Formula  Symmetry  System  Method  Remark  r²SCAN co-adsorption energy of adjacent H2 fragments [eV]
BaIrO3 (barium iridium trioxide)  C2/c  (110) surface  r2SCAN meta-GGA  on the second side of (110), next to O  -2.12